{"compound": "Bi2ZnO3Cl2", "space_group": "Pnma", "method": "r2SCAN+D4", "unit cell volume [Å³]": 620.5, "number of formula units Z": 4}
{"compound": "cubic perovskite sodium tantalate", "method": "PET-OMat-S (machine-learned potential)", "cell volume V (5 atoms) [Å³]": 63.02}
{"compound": "chalcopyrite lithium indium telluride", "method": "r2SCAN+D3(BJ)", "unit cell volume (Z = 4) [Å³]": 520.9}
{"compound": "Bi2SmO4Cl", "space_group": "P4/mmm", "method": "SOGGA", "unit cell volume [Å³]": 131.9, "number of atoms in the cell": 8}
{"compound": "Ga2In2PdSr", "space_group": "Cmc21", "method": "DFT-PBEsol", "cell volume V [Å³]": 522.0, "number of atoms in the cell": 24}
{"compound": "GaAl3AsSb3", "space_group": "P3m1", "method": "PET-OMAD-S (machine-learned potential)", "volume of the unit cell [Å³]": 220.2, "number of formula units Z": 1}
{"compound": "hcp rhenium", "method": "EAM (force field)", "conventional cell volume (2 atoms) [Å³]": 29.42}
{"compound": "GaPd2Zr", "space_group": "Fm-3m", "method": "revTPSS", "unit cell volume [Å³]": 259.5, "number of atoms in the cell": 16, "volume per atom [Å³]": 16.22}
{"compound": "zinc oxysulfate (Zn3O(SO4)2)", "space_group": "P21/m", "method": "DFT (r2SCAN)", "volume of the unit cell [Å³]": 345.2, "number of atoms in the cell": 28, "volume per atom [Å³]": 12.33}
{"compound": "In2LiAsSe2", "space_group": "I-4m2", "method": "r2SCAN+rVV10", "conventional cell volume [Å³]": 318.6, "number of formula units Z": 2}
{"compound": "lead selenide (PbSe)", "space_group": "P63/mmc", "method": "r2SCAN+rVV10", "volume of the conventional unit cell [Å³]": 116.0, "number of formula units Z": 2}
{"compound": "HfSrTlF7", "space_group": "Cmcm", "method": "DFT (r2SCAN)", "cell volume [Å³]": 712.4, "number of formula units Z": 4}
{"compound": "Rh3VY2", "space_group": "R-3m", "method": "optPBE-vdW", "volume of the unit cell (hexagonal axes) [Å³]": 323.8, "number of formula units Z": 3}
{"compound": "PtFeZr2SbAs", "space_group": "Cc", "method": "hybrid DFT (HSE06)", "cell volume V (Z = 4) [Å³]": 450.9}
{"compound": "dimolybdenum nitride (Mo2N)", "space_group": "Pmm2", "method": "DFT (r2SCAN)", "unit cell volume (Z = 8) [Å³]": 287.3, "volume per atom [Å³]": 11.97}
{"compound": "hexagonal Pd2Ge", "method": "DFT-PBEsol", "unit-cell volume (9 atoms) [Å³]": 132.6}
{"compound": "Ag2Mg3Y", "space_group": "C2/m", "method": "DFT (r2SCAN)", "unit cell volume (24 atoms) [Å³]": 540.2, "volume per atom [Å³]": 22.51}
{"compound": "AlGaIn2N4", "space_group": "P3m1", "method": "DFT-PBE", "cell volume V [Å³]": 108.7, "number of atoms in the cell": 8, "volume per atom [Å³]": 13.59}
{"compound": "Al3Pd2U", "space_group": "P6/mmm", "method": "MACE-MPA-0 (machine-learned potential)", "remark": "not the ground state", "cell volume (6 atoms) [Å³]": 106.2}
{"compound": "plutonium trichloride (PuCl3)", "space_group": "P63/m", "method": "PET-OMat-S (machine-learned potential)", "volume of the conventional unit cell (Z = 2) [Å³]": 205.4}
{"compound": "GaRhCe", "space_group": "Pnma", "method": "DFT (r2SCAN)", "volume of the conventional unit cell [Å³]": 238.3, "number of formula units Z": 4}
{"compound": "PdIr2Ge", "space_group": "P4/mmm", "method": "DFT (r2SCAN)", "unit-cell volume (Z = 1) [Å³]": 57.40}
{"compound": "Mg2SiGeO6", "space_group": "C2/m", "method": "DFT-PBEsol", "unit cell volume [Å³]": 174.6, "number of formula units Z": 2, "volume per atom [Å³]": 8.728}
{"compound": "ilmenite NiTiO3", "space_group": "R-3", "method": "CHGNet 0.3.0 (machine-learned potential)", "remark": "not the ground state", "conventional cell volume (hexagonal axes, Z = 6) [Å³]": 311.3, "volume per atom [Å³]": 10.38}